Simulation summary

When Ca1 Cu1 Ga4 in No. 63 (element: Ga) is calculated with r²SCAN, harmonic, at constant volume, the r2SCAN harmonic phonon heat capacity at 298 K is 143.4 J/(mol K).
When Co1 Cu1 Sc3 in No. 69 is calculated with r2SCAN, the E_hull is 74 meV atom⁻¹, the atomization energy per atom is 4.31 eV per atom, the density of states at the Fermi level is 0.62 per eV per atom, the unrenormalized Sommerfeld coefficient γ_0 is 7.35 mJ/(mol K²) and the ρ_calc is 4.77 g/cm3.